At the DFT-LDA level, tetragonal KMnSe$_2$ (#119) shows a DOS within ~0.2 eV of E$_F$ of 0.390 states/eV per atom, an average v$_F$ of 3.540 10⁵ m/s, a degree of spin polarisation around E$_F$ of 99.99 % and a maximum local spin moment of 4.015 μB.
According to TASK, orthorhombic Fe$_4$PtPdNi$_2$ (#65) has a DOS within ~0.2 eV of E$_F$ of 0.576 states/eV per atom, a degree of spin polarisation around E$_F$ of -61.18 % and a maximum local spin moment of 3.176 μB.